Computed values

ZnZrHfMg in P4mm
functional: r2SCAN
conventional cell volume: 80.72 Å³
number of formula units Z: 1
volume per atom: 20.18 Å³